First-principles data

In₂V₂O₇ (Cm) by r2SCAN+U → E_above_hull 26 meV atom⁻¹, density ρ 5.02 g/cc
Ca₄MgAg₅ (P4/mmm) by r2SCAN (remark: metallic, and in good metals electrons carry most of the heat) → B/G 2.39, longitudinal sound velocity 3.68 km/s, shear wave velocity 1.91 km/s, mean sound velocity v_m 2.13 km/s, characteristic Debye temperature Θ 221 K, κ_min 0.51 W m-1 K-1